Ba2Cu6GaSi (space group R-3m)
functional: r²SCAN
L* value: 77
color coordinate a*: 2
CIELAB yellow-blue coordinate b*: 6
C* (CIELAB color): 6

olivine-type Mg2SnS4, absolute temperature 600 K
functional: r²SCAN
50% thermal conductivity accumulation frequency at 100 nm grain size: 53 1/cm
90% thermal conductivity accumulation frequency at 100 nm grain size: 142 1/cm